Simulation summary

Calculations on PbS5 (P21/m) with optB86b-vdW yield a volume per atom of 24.8 Å³/atom.
Calculations on ordered Mo₀.₅W₀.₅Ni₄ (P4/m) with GGA-PBEsol yield a volume per atom of 11.2 Å³/atom.
Calculations on SrPtSn₂Ge (I4mm) with r²SCAN yield a volume per atom of 24.2 Å³/atom.
Calculations on NiAuSn4 (P4/mmm) with GGA-PBEsol yield a volume per atom of 22.3 Å³/atom.